Within r²SCAN, V3Fe4Ga (space group Pmmm) (remark: doubtful) is found to have a volume of the unit cell (8 atoms) of 101.2 Å³ and a volume per atom of 12.64 Å³.
Within GGA-PBEsol, InGaSb2O8 (space group P-1) is found to have a volume of the unit cell of 139.5 Å³ and a number of formula units Z of 1.
BaNd2CoO5 (space group Immm, no. 71) was studied in r²SCAN+U, where its volume of the unit cell (18 atoms) equals 270.9 Å³ and its volume per atom equals 15.05 Å³.
Within HSE12s, Pt4Zn6LiAu (space group I4/mmm, no. 139) is found to have a volume of the unit cell of 349.2 Å³ and a number of atoms in the cell of 24.
PtSe (space group Fm-3m, no. 225) was studied in r²SCAN, where its volume of the unit cell (Z = 4) equals 144.7 Å³.
TaWMo6 (space group P4/mmm, no. 123) was studied in r²SCAN, where its volume of the unit cell (8 atoms) equals 127.4 Å³.
Within HISS, Ta2Hf5 (space group I4/mmm, no. 139) is found to have a volume of the unit cell of 303.9 Å³ and a number of formula units Z of 2.
Within MS2, LuPd3 (space group Pm-3m) is found to have a volume of the unit cell of 65.40 Å³, a number of formula units Z of 1 and a volume per atom of 16.35 Å³.
Ba4CoTi3O11 (space group I4mm, no. 107) was studied in r²SCAN, where its volume of the unit cell equals 519.5 Å³, its number of atoms in the cell equals 38 and its volume per atom equals 13.67 Å³.
M-YTaO4 (space group C2/c) was studied in r²SCAN, where its volume of the unit cell (24 atoms) equals 294.2 Å³ and its volume per atom equals 12.26 Å³.
SrIn2O4 (space group Fd-3m, no. 227) was studied in r²SCAN, where its volume of the unit cell (56 atoms) equals 849.5 Å³.
Na6OPo2 (space group P-3m1, no. 164) was studied in MS-B86bl, where its volume of the unit cell equals 232.3 Å³, its number of formula units Z equals 1 and its volume per atom equals 25.82 Å³.